Computed values

Within r²SCAN, rhombohedral Co₂IrSc₄ in R-3m is found to have a density of states at the Fermi level of 0.36 per eV per atom. Within r2SCAN+rVV10, trigonal InTe₂Ti in P-3m1 is found to have a Ti local moment of 0.74 Bohr magnetons and a Te local moment of -0.06 Bohr magnetons. monoclinic CuIn₃K₂Se₆ in C2/c was studied in B3LYP, where its formation enthalpy equals -0.9 eV per atom. Within r2SCAN+rVV10, monoclinic Bi₁₅MoSb₁₆Te₄₈ in Cm is found to have an atomic volume of 34 Å³/atom. The (110) face of monoclinic Cu₂HgS₂SiTe₂ in C2 was studied in r²SCAN (remark: may be polar), where its surface energy σ equals 0.4 J/m². rhombohedral La₂NiO₁₂Ra₂W₂ in R-3m was studied in r2SCAN+U, where its convex hull distance ΔE_hull equals 20 meV per atom and its calculated density equals 8.56 g/cm^3. Within r²SCAN, tetragonal Ag₂BS₄Sr in I-42m is found to have a volume-normalised absorption cross-section of a small spherical particle in water over 400–700 nm of 4.3 μm²/μm³ and a volume-normalised absorption cross-section of a small spherical particle in water over 700–1350 nm of 16 μm²/μm³. Within r²SCAN, orthorhombic In₂PbS₄ in Pnma is found to have a modulus of rigidity of 28 GPa and an E-modulus of 74 GPa.